{"formula": "cubic CoRuMoNb", "sg": "F-43m", "xc": "DFT (PBEsol)", "remark": "doubtful; another spin order may be lower", "net magnetic moment [μB/formula unit]": 0.51}
{"formula": "orthorhombic PaS2Br", "sg": "Cmcm", "xc": "r²SCAN+rVV10", "net magnetic moment [μB/formula unit]": 0.00}
{"formula": "cubic TaFeSrBaO6", "sg": "F-43m", "xc": "DFT-LDA", "remark": "not the ground state", "net magnetic moment [μB/formula unit]": 4.56}
{"formula": "monoclinic GeB5O7F3", "sg": "Cc", "xc": "DFT (PBEsol)", "net magnetic moment [μB/formula unit]": 0.00}
{"formula": "cubic NiCsF3", "sg": "Pm-3m", "xc": "PBE0", "net magnetic moment [μB/formula unit]": 0.00}
{"formula": "rhombohedral Ni4NdCa3", "sg": "R-3m", "xc": "r2SCAN meta-GGA", "remark": "4f moments left out; the magnetic order is undecided", "net magnetic moment [μB/formula unit]": 0.00}
{"formula": "monoclinic MgH2P2O5", "sg": "C2", "xc": "DFT (PBE)", "net magnetic moment [μB/formula unit]": 0.00}
{"formula": "orthorhombic AlTaSi", "sg": "Cmcm", "xc": "DFT (PBEsol)", "net magnetic moment [μB/formula unit]": 0.00}
{"formula": "Ba4NiAsO8", "sg": "Cmmm", "xc": "r2SCAN meta-GGA", "remark": "another spin order may be lower", "net magnetic moment [μB/formula unit]": 1.00}
{"formula": "TlOsOBr4", "sg": "C2/m", "xc": "r²SCAN+rVV10", "net magnetic moment [μB/formula unit]": 0.00}
{"formula": "orthorhombic TiLa2O5", "xc": "r2SCAN meta-GGA", "net magnetic moment [μB/formula unit]": 0.00}
{"formula": "tetragonal TiZn2O4", "xc": "r2SCAN meta-GGA", "net magnetic moment [μB/formula unit]": 0.00}
{"formula": "AgHg(CO3)F", "sg": "P1", "xc": "r2SCAN meta-GGA", "net magnetic moment [μB/formula unit]": 0.00}
{"formula": "cubic Ni3Sc", "sg": "Pm-3m", "xc": "r2SCAN meta-GGA", "net magnetic moment [μB/formula unit]": 0.62}
{"formula": "rhombohedral BiInAu", "sg": "R-3m", "xc": "r²SCAN+rVV10", "net magnetic moment [μB/formula unit]": 0.00}
{"formula": "La15Cu16InO16S16", "sg": "I4mm", "xc": "r2SCAN meta-GGA", "net magnetic moment [μB/formula unit]": 0.00}